[r2SCAN] trigonal SrCd2P2 (P-3m1): heavier-carrier mean m* = 0.43 m_0